First-principles data

We ran r2SCAN on FePd2Au (P4/mmm) and found that its resistivity × MFP, worst axis is 25.7 ×10⁻¹⁶ Ω m².
We ran r2SCAN on NbPd9Sn2 (P4/mmm) and found that its electronic DOS at the Fermi energy is 0.32 per eV per atom.
When In3GaPSb3 (R3m) is calculated with MS0, the volume is 31.1 Å3/atom.
We ran r2SCAN shifted to the HSE06 gap with spin–orbit coupling on Ca4BiAsI2 (P2/m) and found that its calculated energy difference ΔE (absorption onset minus band gap) is 0.39 eV, its E_onset (direct absorption, α = 10/μm) is 2.47 eV, its direct absorption coefficient at 589 nm is 4.5 per μm and its ideal PCE at 0.5 μm absorber thickness (direct transitions only) is 23.5 %.
When C10H14BrN3O2 (Cc) is calculated with HSE06, the calculated energy band gap is 3.56 eV.
We ran r2SCAN on genthelvite (Zn4Be3Si3O12S) and found that its Si quadrupolar asymmetry parameter ηQ is 0.00, its Vzz(O) is -6.13 ×10²¹ V/m², its O quadrupolar asymmetry parameter ηQ is 0.59, its magnitude of CQ(O) is 3.80 MHz, its highest nuclear quadrupole resonance frequency of oxygen is 1.07 MHz and its Vzz(S) is 0.00 ×10²¹ V/m².
We ran r2SCAN on Ta6W3Ru (P21/m) and found that its N(EF) including spin-orbit coupling is 0.52 per eV per atom and its cohesive energy with SOC is 7.59 eV/atom.
We ran HSE06 with spin–orbit coupling on electrons in LaAg2BiO2Se2 (P4mm) and found that its maximum power factor per unit relaxation time (PF/τ) at 300 K is 2.3 ×10¹⁰ W/(m K² s), its maximum power factor per unit relaxation time (PF/τ) at 600 K is 6.4 ×10¹⁰ W/(m K² s) and its maximum power factor per unit relaxation time (PF/τ) at 900 K is 11 ×10¹⁰ W/(m K² s).